- GaMg5La6 (Cmmm, no. 65): r²SCAN energy above hull 19 meV/atom, cohesive energy 3.12 eV/atom, states at Fermi level 0.97 per eV per atom, unenhanced Sommerfeld coefficient 27.5 mJ/(mol K²), density 4.64 g/cm³
- Bi4U3 (I-43d, no. 220): r2SCAN+rVV10 cohesive energy 4.33 eV/atom, states at Fermi level 0.78 per eV per atom, unenhanced Sommerfeld coefficient 12.81 mJ/(mol K²), density 12.13 g/cm³, formation energy with spin-orbit coupling -0.310 eV/atom [expt.: density = 12.57 g/cm³ (body-centred cubic), formation enthalpy = -267 kJ/mol, or -0.395 eV/atom (298 K)]
- Y5Co3 (I4/mcm): r²SCAN energy above hull 72 meV/atom, cohesive energy 4.36 eV/atom, states at Fermi level 0.63 per eV per atom, unenhanced Sommerfeld coefficient 11.92 mJ/(mol K²), density 5.60 g/cm³
- Ga2Co3CrV2 (Pn-3m, no. 224): PBEsol+DMFT at 600 K with a fixed double counting magnetic ions' share of the states at the poorer edge of the gap by DMFT, taken as 0 if there is no gap or a wide band sets it 0.00 %, electronic heat capacity coefficient by DMFT 27.60 mJ/(mol K²)
- ZrCaP2 (R-3m, no. 166): r²SCAN lowest optical phonon at the zone centre (negative if imaginary) 142.1 cm⁻¹, mean linear thermal expansion coefficient at 300 K 9.999 10⁻⁶/K, thermal expansion coefficient across the c axis at 300 K 10.03 10⁻⁶/K, thermal expansion coefficient along the c axis at 300 K 9.945 10⁻⁶/K, mean Grüneisen parameter at 300 K 1.462, heat capacity at constant pressure at 300 K 91.80 J/(mol K)
- IrLa2CaBa (P4/mmm, no. 123): r²SCAN energy above hull 51 meV/atom, cohesive energy 4.18 eV/atom, states at Fermi level 0.73 per eV per atom, unenhanced Sommerfeld coefficient 8.65 mJ/(mol K²), density 5.57 g/cm³, formation energy with spin-orbit coupling -0.343 eV/atom
- La8CoAg2 (C2/m): r²SCAN energy above hull 50 meV/atom, cohesive energy 3.88 eV/atom, states at Fermi level 0.97 per eV per atom, unenhanced Sommerfeld coefficient 25.1 mJ/(mol K²), density 6.37 g/cm³
- CuLa2SbSe4S (Pnma, no. 62): r2SCAN+rVV10, harmonic, at constant volume harmonic heat capacity at 298 K by r2SCAN 216.0 J/(mol K)